With PET-OMat-S (machine-learned potential), we obtain for FeNiF6 (R-3) a unit cell volume (hexagonal axes, Z = 3) of 298.4 Å³.
Calculations on CaCuP2O7 (P21/c) with BLYP yield a unit cell volume of 562.3 Å³ and a number of atoms in the cell of 44.
Calculations on CoO3Sn (P63mc) with r²SCAN+U yield a unit cell volume (Z = 2) of 117.2 Å³.
With DFT-r2SCAN, we obtain for Al4As2GaSb3 (Cm) a unit cell volume of 533.2 Å³, a number of atoms in the cell of 20 and a volume per atom of 26.66 Å³.
With DFT-HSE06, we obtain for AlBiO6Te (P-31c) a unit cell volume (18 atoms) of 223.2 Å³.
With DFT-r2SCAN, we obtain for As36CrLa3Rh2Ru9 (P-3) a unit cell volume (51 atoms) of 939.9 Å³.
With DFT-PBE, we obtain for delafossite AlAuO2 (R-3m) a unit cell volume (hexagonal axes, 12 atoms) of 137.6 Å³.
With Stillinger-Weber (force field), we obtain for CdHgTe2 (P3m1) a unit cell volume of 135.4 Å³, a number of formula units Z of 1 and a volume per atom of 33.84 Å³.
With vdW-DF2, we obtain for monoclinic ClKO3 a unit cell volume of 175.9 Å³, a number of formula units Z of 2 and a volume per atom of 17.59 Å³.
With DFT-HSE06, we obtain for As4Hf3Ir4Zr (P-43m) a unit cell volume of 225.6 Å³ and a number of formula units Z of 1.
Calculations on F12MnP2 (P-1) with r²SCAN+U+rVV10 yield a unit cell volume (Z = 1) of 171.0 Å³.
With PET-OMat-S (machine-learned potential), we obtain for AuCuS4V2 (P-6m2) a unit cell volume of 133.2 Å³ and a number of atoms in the cell of 8.
Calculations on LaNi3Zn2 (P6/mmm) with DFT-PBEsol yield a unit cell volume (6 atoms) of 89.46 Å³.
With DFT-PBEsol, we obtain for Al2BaS4 (I422) a unit cell volume (14 atoms) of 347.0 Å³ and a volume per atom of 24.79 Å³.
With DFT-r2SCAN, we obtain for Hf2S3Zr4 (P-1) a unit cell volume (Z = 1) of 179.8 Å³.
With DFT-r2SCAN, we obtain for Sr12Lu23BiO48 (Cm) a unit cell volume of 2382 Å³, a number of atoms in the cell of 168 and a volume per atom of 14.18 Å³.
Calculations on Ag3Cd2O6Sb (C2/m) with DFT-HSE06 yield a unit cell volume of 362.8 Å³ and a number of formula units Z of 2.
With DFT-r2SCAN, we obtain for KCaH3 (Pnma) a unit cell volume of 350.4 Å³ and a number of formula units Z of 4.
With DFT-PBEsol, we obtain for AgAlGa4S8 (P-42m) a unit cell volume (14 atoms) of 295.5 Å³.
With MACE-MPA-0 (machine-learned potential), we obtain for rock-salt LaP (Fm-3m) a unit cell volume of 222.2 Å³ and a number of formula units Z of 4.
Calculations on Mo2O23Re2Ta4 (R32) with r²SCAN+rVV10 yield a unit cell volume (hexagonal axes, 93 atoms) of 1283 Å³ and a volume per atom of 13.80 Å³.
With r²SCAN+D3(BJ), we obtain for Bi4Cs4HgRb4Zn (C2/m) a unit cell volume of 1477 Å³ and a number of formula units Z of 2.
Calculations on NaZrPO5 (C2/c) with GAM yield a unit cell volume of 425.5 Å³ and a number of formula units Z of 4.
Calculations on AlMg2Zn (P63/mmc) with DFT-r2SCAN yield a unit cell volume (8 atoms) of 151.3 Å³.
With DFT-r2SCAN, we obtain for Al2MgO6Zn2 (R3m) a unit cell volume (hexagonal axes) of 344.6 Å³, a number of formula units Z of 3 and a volume per atom of 10.44 Å³.
Calculations on Sr3Ce2ZrN6 (C2/m) with DFT-r2SCAN yield a unit cell volume (24 atoms) of 389.5 Å³.
With HSE06+D3, we obtain for CFN (Pmmn) a unit cell volume (Z = 2) of 108.2 Å³.
With DFT-HSE06, we obtain for V3W (P4/mmm) a unit cell volume of 54.92 Å³ and a number of formula units Z of 1.
Calculations on Al2Cu3GaSe6 (C2) with rVV10 yield a unit cell volume (Z = 2) of 529.2 Å³.
With DFT-PBEsol, we obtain for CoF6MgNa2 (R3) a unit cell volume (hexagonal axes, Z = 3) of 353.1 Å³.
Calculations on GeMnNb (P-62m) with MACE-MPA-0 (machine-learned potential) yield a unit cell volume of 134.7 Å³ and a number of atoms in the cell of 9.
With DFT-PBEsol, we obtain for CdMgPd2Sr (I-4m2) a unit cell volume (Z = 2) of 217.8 Å³.